Calculated properties

At the PBEsol level, ordered In0.2Ga0.6Al0.2As (R3m, No. 160) shows a compression modulus of 66 GPa.

According to r2SCAN, MnCu3Se4 (P-43m, No. 215) has a compression modulus of 29 GPa.

At the r2SCAN level, Mn24Fe5 (Fmm2) shows a compression modulus of 72 GPa.

At the r2SCAN level, As2TeS2 (Pnn2, No. 34) shows a compression modulus of 13 GPa.